LiMoN2 in R3m, no. 160
functional: PBEsol, Reuss's bound at 300 K
PBEsol Reuss bulk modulus K_R at 300 K: 140.5 GPa

Zr2BN in R-3m, no. 166
functional: PBEsol, Reuss's bound at 300 K
PBEsol Reuss bulk modulus K_R at 300 K: 202 GPa